Simulation summary

intermetallic CaMgIn$_2$ [Pnma]
functional: r²SCAN
interband ε$_2$ at 3 eV: 12
interband ε$_2$ at 5 eV: 3.3

Br$_2$CdS$_2$Sn$_2$ [C2/m]
functional: r2SCAN+rVV10 shifted to the HSE06 gap
calculated blueshift of the absorption onset from the bandgap: 0.32 eV
direct absorption edge (α = 10 μm⁻¹): 3.34 eV
linear absorption coefficient (direct transitions, 589 nm): 0.00 per μm
ideal solar cell efficiency η (thickness L = 0.5 μm, direct absorption): 8.2 %

barium molybdenum oxide (Ba$_6$Mo$_3$O$_{14}$) [P3]
functional: r2SCAN+U
maximum sphere-projected spin moment: 1.10 μB

niobium vanadium silicide (NbVSi) [P4/nmm]
functional: HSE06
remark: doubtful: it includes the strain energy of another functional's geometry
ΔH$_f$: -0.78 eV atom⁻¹

CrAu4 [I4/m]
functional: r²SCAN
ρλ figure of merit along the worst transport axis: 20.6 ×10⁻¹⁶ Ω m²

intermetallic MgFeIr$_4$Ga$_2$ [P4/mmm]
functional: r2SCAN+SOC
anisotropy constant K: -2.53 MJ/m³
MAE: -1.7 meV per magnetic atom
magnetic polarization J (spin only): 0.46 T

Cu2ZnTiS2Se2 [Fmm2]
functional: optB86b-vdW
m$_e$*: 1.16 mₑ

ordered Ga$_{0.25}$Al$_{0.75}$As [R3m], neutral point defect $\mathrm{Va_{As}}$ (site 6 of 8), 48-atom supercell
functional: MGGAC
remark: doubtful
net spin magnetic moment per cell: 1.007 μB
largest local magnetic moment (spin contribution): 0.098 μB

sodium protactinium tantalum nitride (Na$_3$Pa$_2$TaN$_6$) [C2/m]
functional: r²SCAN
⟨V$_{Bader}$⟩(Na): 8.8 Å^3
⟨V$_{Bader}$⟩(Pa): 16.8 Å^3
⟨V$_{Bader}$⟩(Ta): 10.7 Å^3
⟨V$_{Bader}$⟩(N): 16.8 Å^3

Ca$_3$OSi [Pnma], free carriers (electrons)
functional: r2SCAN+SOC
remark: The undoped crystal's own electrons and holes change the coefficient by 10 μV/K or more up to 10¹⁸ per cm³ at 600 K and up to 10¹⁹ at 900 K, and the second set's often at heavier doping and lower temperature too. Those values, of which some even have their sign reversed, hang on the gap, and on giving electrons and holes the same relaxation time. r2SCAN usually makes a gap too narrow. HSE06 gives these bands a gap of 0.62 eV
(PF/τ)_max (600 K): 12 ×10¹⁰ W/(m K² s)
(PF/τ)_max (900 K): 21 ×10¹⁰ W/(m K² s)

Si (110) (Fd$\bar{3}$m) on a MgSiN$_2$ (010) (Pna2$_1$) substrate
functional: r2SCAN+rVV10
interface separation energy: 2.39 J m⁻²
shortest nearest-neighbour distance across the interface: 1.76 angstrom
interface dipole Δ: 1.69 eV

AuS$_2$Sc$_6$Se$_3$ [C2/m]
functional: r²SCAN
cell volume per atom: 19.7 Å³/atom

calcium thallium chloride (CaTl$_2$Cl$_4$) [C2/m]
functional: GGA-PBEsol
remark: doubtful: the cells may differ in a second way, such as a distortion that only some of them made, so their differences needn't come from the stated change
static ε$_r$: 13.5

ScAl [Pbam]
functional: r²SCAN
Drude plasma frequency: 3.20 eV
RMS Fermi velocity: 3.76 ×10⁵ m/s
product of resistivity and mean free path: 19.6 ×10⁻¹⁶ Ω m²
minimum plasma energy ħω_p: 2.89 eV
ħω_p (max): 3.43 eV
ρ$_{0λ}$ along the best axis: 16.4 ×10⁻¹⁶ Ω m²

antiperovskite Ca3SnO [Pm-3m], holes
functional: r2SCAN+SOC
remark: The undoped crystal's own electrons and holes change the coefficient by 10 μV/K or more up to 10¹⁸ per cm³ at 300 K, up to 10¹⁹ at 600 K and up to 10¹⁹ at 900 K, and the second set's often at heavier doping and lower temperature too. Those values hang on the gap, and on giving electrons and holes the same relaxation time. r2SCAN usually makes a gap too narrow. HSE06 gives these bands a gap of 0.23 eV
thermoelectric power (TEP) at 600 K with doping of 1e+18 per cubic centimetre: 5 uV/K
thermoelectric power (TEP) at 600 K with doping of 1e+19 per cubic centimetre: 106 uV/K
thermoelectric power (TEP) at 600 K with doping of 1e+20 per cubic centimetre: 89 uV/K

As$_2$BaO$_7$Zn [P2$_1$/c], mobile holes (h⁺)
functional: HSE06+SOC
remark: The holes are so heavy that they may hop rather than move in bands, which the calculation assumes
thermoelectric power (TEP) at 600 K with doping of 1e+18 per cubic centimetre: 811 uV/K
thermoelectric power (TEP) at 600 K with doping of 1e+19 per cubic centimetre: 612 uV/K
thermoelectric power (TEP) at 600 K with doping of 1e+20 per cubic centimetre: 414 uV/K
thermoelectric power (TEP) at 600 K with doping of 1e+21 per cubic centimetre: 217 uV/K

intermetallic La$_3$Co$_3$Al [Cmcm]
functional: r²SCAN
aluminum electric field gradient (V$_{zz}$): -2.18 ×10²¹ V/m²
η$_Q$(Al): 0.81
magnitude of the Al quadrupole coupling constant: 7.72 MHz
highest Al NQR frequency: 2.11 MHz

SiSb4 [P21/m], no spin
functional: r2SCAN+rVV10
cell volume per atom: 29.6 Å³/atom

Ba2Ca2BiAsO [I4mm]
functional: HSE06+SOC
σ/τ at zero doping and T = 300 K: 0.00060 ×10¹⁸ per Ω m s
σ/τ at zero doping and T = 600 K: 0.072 ×10¹⁸ per Ω m s
σ/τ at zero doping and T = 900 K: 0.44 ×10¹⁸ per Ω m s

TiMo3N4 [P63/mmc]
functional: LDA
remark: doubtful: it includes the strain energy of another functional's geometry
ΔH$_f$: -1.34 eV atom⁻¹

InAs (100) (F$\bar{4}$3m) on a CdSnAs$_2$ (100) (I$\bar{4}$2d) substrate, coincidence cell 3
functional: r2SCAN+rVV10
interface separation work (W$_{sep}$): 1.67 J m⁻²
smallest atom-to-atom distance between the two slabs: 2.61 angstrom

intermetallic UMgPd$_6$ [P4/mmm], (113) surface
functional: r²SCAN
surface energy γ: 1.52 J m⁻²

Sr2HoMoO6 [P21/c]
functional: r2SCAN+U and HSE06
frequency of the strongest IR mode: 516 1/cm
IR intensity of the most intense mode: 1658 km/mol
total infrared intensity: 12138 km/mol
highest infrared-active longitudinal optical mode frequency: 731 1/cm

barium cerium copper sulfide (BaCeCuS$_3$) [Cmcm]
functional: r2SCAN+rVV10
magnitude of the Cu quadrupole coupling constant: 9.94 MHz
highest Cu NQR frequency: 5.00 MHz

Ba$_3$C$_2$Si$_4$ [I4/mcm]
functional: r2SCAN+rVV10
calculated bandgap energy: 0.50 eV

AlB2-type zirconium diboride, (10$\bar{1}$1) surface, t$_{film}$ = 12.9 Å
functional: WC
workfunction: 4.14 eV
experimental value: ZrB2 (P6/mmm): work function = 3.67 eV (extrapolated to 0 K; increases linearly with temperature, thermionic emission)

BO$_4$V [I$\bar{4}$], mobile holes (h⁺)
functional: HSE06+SOC
thermoelectric power (TEP) at 900 K with doping of 1e+18 per cubic centimetre: 886 uV/K
thermoelectric power (TEP) at 900 K with doping of 1e+19 per cubic centimetre: 687 uV/K
thermoelectric power (TEP) at 900 K with doping of 1e+20 per cubic centimetre: 489 uV/K
thermoelectric power (TEP) at 900 K with doping of 1e+21 per cubic centimetre: 291 uV/K

AsCdInS [R3m], point defect $\mathrm{Va_{As}}$
functional: r2SCAN+rVV10 with HSE06 band edges
remark: further charges may be stable
N$_{unpaired}$ (q = +1): 0.00
N$_{unpaired}$ (q = 0): 1
N$_{unpaired}$ (q = -1): 0.00

chromium titanium telluride (CrTi$_2$Te$_4$) [C2/m]
functional: r²SCAN
total DOS at the Fermi energy calculated with SOC: 0.26 per eV per atom

potassium mercury oxide (K$_2$HgO$_2$) [I4/mmm]
functional: r²SCAN
α$_e$: 3.70
electron polaron binding energy E$_p$: 137 meV
polaronic electron mass: 3.1 mₑ
hole Fröhlich coupling constant: 6.92
effective LO phonon energy ħω_LO: 34 meV

GaS$_2$TeY$_4$ [P2/m]
functional: r²SCAN
per-atom electron population of the occupied Te(5s) states: 1.6
mean energy of the filled tellurium 5s states measured from the Fermi level: -12.63 eV
per-atom electron population of the occupied Te(5p) states: 4.5
mean energy of the filled tellurium 5p states measured from the Fermi level: -4.21 eV
per-atom electron population of the occupied S(3p) states: 4.7
mean energy of the filled sulfur 3p states measured from the Fermi level: -5.14 eV

melt-quenched amorphous InGaZnO$_4$, point defect $\mathrm{Re_{Ga}}$, averaged over sites
functional: HSE06
remark: this method missed its lab check; a learned potential made the glass; only 2 of 6 sites gave a value
-1 → 0 charge transition level above the valence band top, atoms fixed in the relaxed structure of charge state -1: 1.87 eV
vertical CTL (-1 → 0) depth from the CBM: 0.82 eV